Simulation summary

vdW-DF-cx predicts that ScAs3Se6 [R3m] has a volume of the conventional unit cell (hexagonal axes, 30 atoms) of 682.0 Å³.